Computed values

Formula & Symmetry & System & Theory & Remark & Net spin moment of the cell [μB] & Largest spin moment on one atom [μB] \\
\hline
Cd3Zn5S5Se3 & Cm & neutral missing zinc atom (site 4 of 5), 32-atom supercell & r2SCAN & doubtful & 0.211 & 0.114 \\